r²SCAN predicts that BiLuCl6 [No. 146] has a unit cell volume (hexagonal axes, 24 atoms) of 763.9 Å³ and a volume per atom of 31.83 Å³.
optB88-vdW gives TaNbS5 [Amm2] a unit cell volume (14 atoms) of 348.3 Å³ and a volume per atom of 24.88 Å³.